Q: What does r2SCAN+rVV10 give for YPd2Bi in Fm-3m?
A: The total magnetic moment per formula unit is 0.00 μB.

Task: estimate the PBE result for Nb2VN3 in Immm (remark: another spin order may be lower).
Answer: net moment per formula unit 1.04 μB

Q: What does r²SCAN give for Ba₈Sr₈Ca₇ZnMo₈O₄₈ in F4̄3m?
A: The magnetic moment is 0.00 μB per formula unit.

Q: What does r²SCAN give for MgAl₂Si₂ in P4₂/nmc?
A: The net magnetic moment is 0.00 μB/formula unit.

Q: What does r2SCAN+rVV10 give for Ni₂Zn₃Ge in Fd3̄m?
A: The magnetic moment per formula unit is 0.00 μB.

Q: What does PBEsol give for Rh₂AgAuP₄O₁₆ in C2/m?
A: The magnetic moment is 0.06 μB/formula unit.

Task: estimate the r2SCAN+rVV10 result for GaSb₃O₆ in P2₁.
Answer: net magnetic moment 0.00 μB/formula unit

Task: estimate the r²SCAN result for BaNi₃O₆ in C2/m.
Answer: total magnetic moment 0.00 μB per formula unit

Q: What does r2SCAN+rVV10 give for Cs₃Ce₂AcSe₆ in C2/m?
A: The magnetic moment is 0.00 μB/formula unit.

Q: What does r²SCAN give for B2 NiZn (remark: the magnetic order is undecided)?
A: The magnetic moment is 0.19 μB/formula unit.

Q: What does PBE+U give for GdCu₃In₃ in Pmmn?
A: The net moment per formula unit is 0.00 μB.

Q: What does r²SCAN give for ScNi₅ in F4̄3m?
A: The total magnetic moment is 2.27 μB per formula unit.

Q: What does r²SCAN give for EuCN₂ in Pnma?
A: The net moment is 7.0 μB/formula unit.

Q: What does HSE06 give for K₂BeF₄ in I4̄?
A: The total magnetic moment is 0.00 μB per formula unit.

Task: estimate the r²SCAN result for Zr3Te in I-4.
Answer: magnetic moment 0.00 μB per formula unit

Q: What does r2SCAN+D4 give for HfSeS in P3m1?
A: The total spin moment per formula unit is 0.00 μB.